Task: estimate the r²SCAN result for CuTl₃P₂Te₂ in P4̄m2.
Answer: unit cell volume 236.6 Å³, number of formula units Z 1 and volume per atom 29.57 Å³

Task: estimate the r2SCAN+rVV10 result for GaGe₂SbTe₆ in P3̄1c.
Answer: unit cell volume 620.0 Å³ and number of formula units Z 2

Task: estimate the GGA-PBEsol result for TiCrMn2Rh12 in I4/mmm.
Answer: unit cell volume (32 atoms) 424.3 Å³

Q: What does MACE-MPA-0 (machine-learned potential) give for ThRhAs in F4̄3m?
A: The unit cell volume is 267.3 Å³ and the number of atoms in the cell is 12.

Task: estimate the PET-OMat-S (machine-learned potential) result for RuIrGeSi in P4mm.
Answer: unit cell volume (4 atoms) 55.35 Å³ and volume per atom 13.84 Å³

Q: What does GGA-PBEsol give for Sn₂Te in P6₃/mmc?
A: The unit cell volume is 174.1 Å³ and the number of atoms in the cell is 6.

Task: estimate the HSE06+D3(BJ) result for TiSn₂Te₆ in P3̄1m.
Answer: unit cell volume (9 atoms) 256.5 Å³

Q: What does r²SCAN give for Sc₃In₂N₅ in R3̄m?
A: The unit cell volume (hexagonal axes) is 356.2 Å³ and the number of formula units Z is 3.

Q: What does PET-OMat-S (machine-learned potential) give for Ta₃Mo₂CrN₆ in C2/m?
A: The unit cell volume is 244.9 Å³ and the number of formula units Z is 2.

Task: estimate the r2SCAN+rVV10 result for K₂AgFeCl₆ in P2₁/c.
Answer: unit cell volume (20 atoms) 487.4 Å³

Task: estimate the optB88-vdW result for CaC2-type lutetium dicarbide.
Answer: unit cell volume 76.80 Å³ and number of atoms in the cell 6

Task: estimate the r²SCAN result for Ba₂Ge₃ in Cmcm.
Answer: unit cell volume (Z = 4) 601.0 Å³ and volume per atom 30.05 Å³

Task: estimate the r²SCAN result for ScVAu₄ in P4/mmm.
Answer: unit cell volume (Z = 1) 104.8 Å³ and volume per atom 17.47 Å³

Q: What does r²SCAN give for KPuN2 in R-3m?
A: The unit cell volume (hexagonal axes, Z = 3) is 202.6 Å³.

Task: estimate the GGA-PBEsol result for Al₃PAsSb in P3m1.
Answer: unit cell volume 144.3 Å³ and number of atoms in the cell 6

Q: What does r²SCAN give for BaCaMo4O8 in Amm2?
A: The unit cell volume (28 atoms) is 332.6 Å³.

Q: What does GGA-PBEsol give for TaRu in P4/mmm?
A: The unit cell volume (2 atoms) is 30.99 Å³.

Q: What does r2SCANh give for magnesium zirconium trioxide in R3̄?
A: The unit cell volume (hexagonal axes, 30 atoms) is 345.9 Å³ and the volume per atom is 11.53 Å³.

Task: estimate the HSE result for Pb2TiSnO6 in Pmm2.
Answer: unit cell volume (10 atoms) 132.3 Å³

Q: What does PET-MAD-S 1.6 (machine-learned potential) give for MoWO₅ in Amm2?
A: The unit cell volume (14 atoms) is 184.3 Å³ and the volume per atom is 13.16 Å³.

Q: What does SCAN give for α-germanium monotelluride in R3m?
A: The unit cell volume (hexagonal axes, 6 atoms) is 159.9 Å³.

Q: What does GGA-PBEsol give for PtAu₂Cu₄ in I4/mmm?
A: The unit cell volume (Z = 2) is 208.7 Å³.

Q: What does B3LYP give for ZnIr₂W₂O₁₀ in P4₂/mnm?
A: The unit cell volume (Z = 2) is 336.9 Å³.

Q: What does GGA-PBEsol give for HfMn₃Fe₃Si₄Ge₂ in P1 (remark: not the ground state)?
A: The unit cell volume (Z = 1) is 162.2 Å³ and the volume per atom is 12.47 Å³.